Computed values

At the r2SCAN+U+rVV10 level, Cl2EuH2NiO2 (space group P3m1) shows a unit-cell volume of 117.6 Å³ and a number of atoms in the cell of 8. According to GGA-PBEsol, Na2Se4SiZn (space group I-4) has a unit-cell volume of 402.1 Å³ and a number of atoms in the cell of 16.